| Compound | Space group | Method | Total magnetic moment [μB/formula unit] |
|---|---|---|---|
| Rh2EuGe2 | I4/mmm, No. 139 | DFT-r2SCAN | 6.96 |